crystal	space group	theory	result
tetragonal V5Si3	-	DFT (PBEsol)	volume of the unit cell 405.3 Å³; number of formula units Z 4; volume per atom 12.67 Å³
In4Al4AsP5Sb2	P1	hybrid DFT (HSE06)	volume of the unit cell 403.0 Å³; number of formula units Z 1
Y5Sn3	P6_3/mcm	vdW-DF-cx	volume of the unit cell 442.2 Å³; number of formula units Z 2
Tl2BiOF5	I4mm	DFT-LDA	volume of the unit cell (Z = 2) 319.6 Å³
TaWRu4Rh2	P4/mmm	DFT (r2SCAN)	volume of the unit cell 114.2 Å³; number of atoms in the cell 8
antiperovskite MgNi3C	-	DFT (PBEsol)	volume of the unit cell 53.65 Å³; number of atoms in the cell 5; volume per atom 10.73 Å³
monoclinic double perovskite Sr2CoWO6	-	r²SCAN+U	volume of the unit cell 250.0 Å³; number of formula units Z 2
AlB2-type YB2	P6/mmm	DFT (r2SCAN)	volume of the unit cell (Z = 1) 36.44 Å³